First-principles data

LaMnN2 [Pmmn]
functional: r²SCAN
average on-site harmonic force constant for lanthanum: 171 N/m
average on-site harmonic force constant for manganese: 212 N/m
average on-site harmonic force constant for nitrogen: 156 N/m